r2SCAN gives Ag1 In3 Pd2 Y3 (P-62m) an average volume per atom of 22.2 A^3/atom.

SOGGA11 predicts that Al5 Mg1 Mn2 (I4/mmm) has an average DOS within approximately ±0.4 eV of the Fermi level of 0.588 states/eV per atom and a highest spin moment of any atom of 1.964 μB.

r2SCAN gives F5 K1 Ni1 (P2_12_12_1) a shear modulus of 15 GPa and a tensile modulus of 37 GPa.

r2SCAN gives Ag1 F8 Na2 Ru1 (Cmmm) an electron band mass of 1.50 m0.

HSE06 gives Cs3 Nb2 Nd1 O8 (P-3m1) (remark: 4f levels left out) a theoretical band gap Eg of 5.83 eV.

optB88-vdW gives RuOCl2 (Immm) (at 2 GPa) an average volume per atom of 17.6 A^3/atom.

PBEsol predicts that Ni1 Ta2 V3 (R-3m) has an average volume per atom of 14.1 A^3/atom.

r2SCAN gives calcium dihydrogen pyrophosphate (C2/c) (temp. 300 K) a median group velocity vg of the heat carriers in the direction of maximum thermal conductivity of 3.5 km s⁻¹.

r2SCAN+rVV10 gives C12H16K2N12O16Zn (C2/m) a single-crystal elastic constant C46 of 0.5 GPa.

r2SCAN gives Ag1 Co6 La12 (Im-3) a formation energy per atom of -0.02 eV atom⁻¹.

r2SCAN gives Au1 Pt2 Sc1 (I4/mmm) a N(EF) of 0.33 per eV per atom.

HSE06 predicts that Co2 Fe3 Mn3 (Pmm2) (1:1 superlattice) (remark: doubtful: the average over energy may be far from the value at the Fermi level itself, and can even change the other way) has an average DOS within approximately ±0.4 eV of the Fermi level of 0.599 states/eV per atom.

r2SCAN gives H1 Ni2 (P-3m1) a shortest Ni–H bond length of 1.82 angstrom.

r2SCAN+rVV10 shifted to the HSE06 gap predicts that Ac2 K3 Nd1 Te6 (C2/m) has an index of refraction at 589 nm for light polarized 34° from the c-axis of 2.50, a 589 nm refractive index along an indicatrix axis inclined at 49° to a of 2.72 and a refractive index along the b axis at 589 nm of 2.72.

r2SCAN+rVV10 and r2SCAN predicts that Sb2 Te5 (C2/m) has an effective LO phonon energy ħω_LO of 14 meV.

r2SCAN+rVV10 predicts that Au1 Bi2 (Fm-3m) has a real relative permittivity (n² − k²) at 633 nm of -3.1 and an imaginary part of the relative permittivity at 633 nm of 45.

r2SCAN predicts that Ba2Rh3AuSn4 (P-4m2) has a formation energy per atom of -0.61 eV atom⁻¹.

PBEsol gives Al2 Bi3 In2 P1 (R3m) a bulk modulus B of 44 GPa.

HSE06 gives Hg8 Se12 V1 Zn3 (P1) a theoretical band gap Eg of 0.00 eV.

PBEsol predicts that Ir1 La2 O6 Zn1 (P2_1/c) (under 2.5 GPa pressure) has a net magnetic moment μ of 0.09 Bohr magnetons per atom.

r2SCAN+rVV10 predicts that Sb4AlP4As (I-4m2) (on the lattice of In4AlP4As) (remark: doubtful) has an average DOS within approximately ±0.2 eV of the Fermi level of 0.403 states/eV per atom.

r2SCAN+rVV10 gives ordered AgTe0.5Se0.5 (Cm) a real relative permittivity (n² − k²) at 633 nm of 9.0 and an imaginary part of the relative permittivity at 633 nm of 7.2.

LDA gives Sb2 Se2 Te1 (R-3m) (uniaxial [11-20] strain of -3%) a minimum optical phonon frequency ω_min at the Γ point (imaginary modes negative) of 58.91 cm^-1.

r2SCAN+rVV10 gives As2O5 (101) with a Nb2Se3 (10-1) overlayer (remark: this method failed a lab check: work of separation) a W_sep of 0.81 J/m^2.